DFT results

Be2Y2CaP4ON10 (space group P4bm, tetragonal) by r2SCAN → net magnetic moment 0.00 μB per formula unit
La3AlTe6 (space group P21212) by r2SCAN → net magnetic moment 0.00 μB per formula unit